With DFT-HSE06, we obtain for MgO (magnesium oxide) an elastic constant C33 of 306 GPa, an elastic constant C44 of 156 GPa and an elastic constant C66 of 156 GPa. Measurements on MgO (Fm-3m) find a C44 of 156.13 GPa (single crystal, 298 K). With DFT-HSE06, we obtain for RbGaAsH (P6₃mc) an elastic constant C33 of 50.05 GPa, an elastic constant C44 of 22.00 GPa, a Poisson's ratio (Hill average) of 0.221, a longitudinal speed of sound in a polycrystal of 4.026 km/s, a transverse speed of sound in a polycrystal of 2.409 km/s and an elastic Debye temperature of 278.2 K. With PBE+D3, we obtain for TiOCl (titanium(III) oxychloride) (Pmmn) an elastic constant C33 of 30.3 GPa, an elastic constant C44 of 16.4 GPa and an elastic constant C66 of 45.4 GPa. With DFT-PBEsol, we obtain for Mg₃Y₂Lu (P4/mmm) an elastic constant C33 of 54.01 GPa, an elastic constant C44 of 42.66 GPa and a Poisson's ratio (Hill average) of 0.291.